Calculated properties

[r2SCAN meta-GGA] ordered YNi2Sn0.5Ge1.5 (P-4m2): formation energy = -0.64 eV/atom
[r2SCAN meta-GGA] Ir1 K2 Li2 O4 (C2/m): formation energy = -1.53 eV/atom
[LDA+SOC] Cu2 La1 P2 (P-3m1) (remark: doubtful: it includes the strain energy of another functional's geometry): formation energy = -0.71 eV/atom
[r2SCAN+U] Ga1 In1 Ni2 O5 (P6_3/mmc): formation energy = -1.54 eV/atom
[GGA-PBEsol] Cs1 P1 Zn1 (P6_3/mmc): formation energy = -0.41 eV/atom
[rev-vdW-DF2] B6 Nb2 Ta1 (R-3m): formation energy = -0.71 eV/atom
[GGA-PBEsol] Cd1 Hf1 Sb1 (P4/nmm): formation energy = -0.31 eV/atom
[r2SCAN+rVV10] Br4 Cs2 Ga1 Rb1 (Imma): formation energy = -1.60 eV/atom
[r2SCAN+rVV10] I12 Li1 Pt1 Sc6 (R-3): formation energy = -1.37 eV/atom
[GGA-PBEsol] Al2 Ga2 Hf3 O16 Sn2 (C2/m): formation energy = -2.65 eV/atom
[r2SCAN+rVV10] RbNa2InBr6 (R3): formation energy = -1.49 eV/atom
[r2SCAN meta-GGA] Pt3 S6 Sn1 Tl2 (P-3m1): formation energy = -0.60 eV/atom
[r2SCAN meta-GGA] Ba1 Ir1 Si3 (I4mm): formation energy = -0.56 eV/atom
[HSE06 hybrid DFT] Li2GeTe3 (Cm), Cm order (remark: doubtful: it includes the strain energy of another functional's geometry): formation energy = -0.49 eV/atom
[r2SCAN+rVV10] Cl6 Sn2 Tl1 (C2/m): formation energy = -1.14 eV/atom
[r2SCAN meta-GGA] Nb4WSiB2 (I4/mcm): formation energy = -0.72 eV/atom